Formula  Space group  System  Theory  Remark  Result
rock-salt titanium carbide  Fm3̄m, no. 225  diffusion of the In_Ti-V_Ti complex  r2SCAN  The search reached its limit of time before it had tried every likely hop, so a lower path is likelier than usual; The C atoms round a vacancy of Ti can bond to each other in many ways, of which a search meets only some  migration barrier for 3D percolation 5.81 eV; energy of the highest-lying transition state in which the impurity atom moves 5.63 eV
monoclinic zirconia  -  In diffusing interstitially, 3+ charge state  RPA+ on HSE06's orbitals  this method missed its lab check  (1̄ 0 2) in-plane migration barrier 2.30 eV